Calculated properties

## orthorhombic FeTi2NbO8 [Amm2, #38]
PBEsol, on the structure from r2SCAN+U, of the electrons alone, at long wavelengths results
PBEsol refractive index: 2.981
Δn (PBEsol): 0.213